Computed values

Calculations on LiBr3·2H2O (P2/m) with r2SCAN+rVV10 yield a unit cell volume (10 atoms) of 170.1 Å³ and a volume per atom of 17.01 Å³.
Calculations on Sn2SSe3 (P3m1) with LDA (remark: doubtful: it relaxed to a cell whose proportions differ from the given one's by over 8%) yield a unit cell volume (6 atoms) of 141.6 Å³.